DFT results

AlGa2InSb2As2 (space group Amm2); DFT (PBEsol); cell volume: 432.7 Å³; number of formula units Z: 2